ZrIrCuIn (F-43m) | vdW-DF-C09 | cell volume V: 268.0 Å³ | number of atoms in the cell: 16
CuTe (copper(II) telluride) (C2/m) | r²SCAN | unit cell volume: 186.6 Å³ | number of formula units Z: 4